Calculated properties

Crystal; Symmetry; Theory; Reflectance (450 nm) [%]; Reflectance (550 nm) [%]; Reflectance (633 nm) [%]; Reflectance (650 nm) [%]
Y8SbP3Te4; R-3m; r2SCAN+rVV10; 29; 28; 27; 26
La2Pd4AuGa3; P-4m2; r2SCAN meta-GGA; 48; 49; 55; 57